{"formula": "Li2SrMnBr6", "sg": "R3", "xc": "r2SCAN+U+rVV10 shifted to the HSE06 gap", "n⊥c (λ = 589 nm)": 1.88, "index of refraction along c at a wavelength of 589 nm": 1.87}
{"formula": "La3BeAlS7", "sg": "P6_3", "xc": "r2SCAN shifted to the HSE06 gap", "n⊥c (λ = 589 nm)": 2.63, "index of refraction along c at a wavelength of 589 nm": 2.58}
{"formula": "LiSr2LaTe4", "sg": "P2/m", "xc": "r2SCAN+rVV10 shifted to the HSE06 gap", "n(589 nm) at 49° from the a axis": 2.78, "refractive index n along [010] at λ = 589 nm": 2.81, "refractive index at 589 nm at 30° to the c axis": 2.87}
{"formula": "SrScInCl6", "sg": "P-31c", "xc": "r2SCAN+rVV10 shifted to the HSE06 gap", "n⊥c (λ = 589 nm)": 1.88, "index of refraction along c at a wavelength of 589 nm": 1.86}
{"formula": "Rb3DySc2Te6", "sg": "C2/m", "xc": "r2SCAN+rVV10 shifted to the HSE06 gap", "index of refraction at 589 nm for light polarized perpendicular to the ab-plane": 2.65, "refractive index n along [010] at λ = 589 nm": 3.07, "refractive index na at 589 nm": 3.07}
{"formula": "C5H5NS", "sg": "P2_1/c", "xc": "r2SCAN+rVV10 shifted to the HSE06 gap", "refractive index (589 nm, nearly ⊥ bc plane)": 1.70, "refractive index n along [010] at λ = 589 nm": 2.21, "refractive index at 589 nm at 7° to the c axis": 2.35}
{"formula": "CsPdCr2O8", "sg": "P-3", "xc": "r2SCAN shifted to the HSE06 gap", "n⊥c (λ = 589 nm)": 2.90, "index of refraction along c at a wavelength of 589 nm": 2.31}
{"formula": "Fr2SbCl5", "sg": "I4mm", "xc": "r2SCAN+rVV10 shifted to the HSE06 gap", "n⊥c (λ = 589 nm)": 1.90, "index of refraction along c at a wavelength of 589 nm": 1.77}